Formula, Space group, System, Theory, Remark, Total magnetic moment per atom [μ_B/atom]
Mg3NTe2, Cm, -, r2SCAN+rVV10, -, 0.00
Sc3Zr2N4, C2/m, -, DFT-r2SCAN, -, 0.00
Cu4Fe3Ni, P-4m2, -, DFT-HSE06, -, 1.27
Mn5Ir, P-62m, "(10-10) surface, 3.8 Å film", DFT (LDA), doubtful, 1.00
Rh6CoPt2, C2/m, "(100) surface, 21.6 Å thin film", r2SCAN+rVV10, -, 0.63
MgIn4ON4, Imm2, -, r2SCAN+rVV10, -, 0.00
MgPt2Ni, C2/m, -, rev-vdW-DF2, -, 0.14
Pb18TiSiO22, I4, -, HSE06+D3, -, 0.00
Y2CoAgC, P4/mmm, -, DFT-r2SCAN, -, 0.00
LiCu2SbS4, I-4, -, r2SCAN+rVV10, -, 0.00
K2MnCr2Te6, C2/m, -, r2SCAN+rVV10, -, 0.82
Pt2TiGe, Pmm2, -, DFT-r2SCAN, the magnetic order is undecided, 0.01
Pd(AsF6)2, P-1, -, r2SCAN+rVV10, -, 0.00
Zr7NbN8, Fm-3m, -, DFT-r2SCAN, -, 0.00
AcMnTeO6, P-31m, -, DFT-PBEsol, not the ground state, 0.33
MgZr2TiC2N2, R-3m, -, DFT-r2SCAN, -, 0.00
BaYbFe4O7, I-4, -, DFT-PBEsol, 4f moments left out, 1.38
V6InSn, Pm-3, -, DFT-PBEsol, -, 0.00
MnPt6Ni5, P2/m, "(001) surface, 12.9 Å film", HISS, "doubtful: the cells may be in different spin or electronic states, so their differences needn't come from the stated change", 0.98
Al11O15N, P1, -, DFT-HSE06, -, 0.00
NaPtAsS2, P21, -, rev-vdW-DF2, -, 0.00
Ba8Pb3Bi4PtO24, R-3, -, r2SCAN+rVV10, the magnetic order is undecided, 0.02
K2HfRuO6, Fm-3m, -, r2SCAN-L, -, 0.18
RbCoTc2O8, P-3, -, r2SCAN+U, -, 0.17